According to r2SCAN+rVV10, a substitutionally disordered alloy of Nb0.5Ta0.5S3 (space group P2_1/m) has a mixing energy of -2.6 meV atom⁻¹, an interaction parameter Ω of -0.041 eV per shared site, a calculated density of 5.15 g/cc and a departure of the cell volume from Vegard's law (positive if larger) of 0.0 %.